Calculations on Mg4P6ON12 [I-43m] with r2SCAN (remark: signs depend on the cell's orientation) yield a frequency-doubling coefficient d14 of 2.63 pm/V.
With r2SCAN, we obtain for half-Heusler FeZrTe (remark: signs depend on the cell's orientation) a frequency-doubling coefficient d14 of -45.6 pm/V.
With r2SCAN, we obtain for cesium molybdenyl iodate (CsMoO3(IO3)) [Pna21, orthorhombic] (remark: signs depend on the cell's orientation) a frequency-doubling coefficient d33 of -12.7 pm/V, a frequency-doubling coefficient d32 of -4.32 pm/V and a frequency-doubling coefficient d31 of -1.48 pm/V.
With r2SCAN, we obtain for GeTa2O6 [Cc] (remark: signs depend on the cell's orientation) a frequency-doubling coefficient d33 of -3.58 pm/V, a frequency-doubling coefficient d13 of -3.18 pm/V, a frequency-doubling coefficient d31 of -2.76 pm/V, a frequency-doubling coefficient d11 of -2.64 pm/V, a frequency-doubling coefficient d32 of 1.09 pm/V and a frequency-doubling coefficient d12 of -0.46 pm/V.
Calculations on CsTi3O(PO4)(P2O7)2 [Cm, monoclinic] with r2SCAN (remark: signs depend on the cell's orientation) yield a frequency-doubling coefficient d11 of 4.38 pm/V, a frequency-doubling coefficient d12 of -2.98 pm/V, a frequency-doubling coefficient d33 of -1.11 pm/V, a frequency-doubling coefficient d31 of 0.94 pm/V, a frequency-doubling coefficient d32 of 0.85 pm/V and a frequency-doubling coefficient d13 of 0.23 pm/V.
Calculations on dipotassium tetrachlorozincate (K2ZnCl4) [Pna21, orthorhombic] with r2SCAN (remark: signs depend on the cell's orientation) yield a frequency-doubling coefficient d31 of -0.02 pm/V, a frequency-doubling coefficient d33 of 0.02 pm/V and a frequency-doubling coefficient d32 of 0.00 pm/V.
With r2SCAN, we obtain for Ba2SiSe5 [Cm, monoclinic] (remark: signs depend on the cell's orientation) a frequency-doubling coefficient d33 of 40.3 pm/V, a frequency-doubling coefficient d12 of -22.6 pm/V, a frequency-doubling coefficient d11 of -17.4 pm/V, a frequency-doubling coefficient d31 of -9.60 pm/V, a frequency-doubling coefficient d13 of 8.00 pm/V and a frequency-doubling coefficient d32 of -1.43 pm/V.